DFT results

- Bi6Sn3CeLa2 (C2/m): r2SCAN unit cell volume 714.6 Å³, number of atoms in the cell 24
- GaCu2CaSi (I4mm): PBEsol unit cell volume 165.0 Å³, number of formula units Z 2
- SnCa2SeS2 (C2): PBEsol unit cell volume (24 atoms) 576.1 Å³
- cuprite copper(I) oxide: PBEsol+D3(BJ) unit cell volume 73.87 Å³, number of atoms in the cell 6
- Al5Pd4La2 (Fmmm): r2SCAN unit cell volume 856.7 Å³, number of atoms in the cell 44, volume per atom 19.47 Å³
- Mn3Si4 (I4/mmm): r2SCAN unit cell volume 151.9 Å³, number of formula units Z 2, volume per atom 10.85 Å³
- PdZnCu2 (Fm-3m): rev-vdW-DF2 unit cell volume (Z = 4) 209.5 Å³
- K4CaCo3F12 (P-1): PBE+U unit cell volume (20 atoms) 317.0 Å³
- V2ZrN3 (P4/mmm): r2SCAN+rVV10 unit cell volume 123.1 Å³, number of formula units Z 2, volume per atom 10.26 Å³
- NaAgCo2O4 (P-1): revPBE unit cell volume (8 atoms) 84.75 Å³
- Cu7Pt5 (Cm): MEAM (force field) unit cell volume 319.6 Å³, number of atoms in the cell 24, volume per atom 13.32 Å³
- In4GaAsN4 (Cm): r2SCAN unit cell volume (20 atoms) 332.8 Å³, volume per atom 16.64 Å³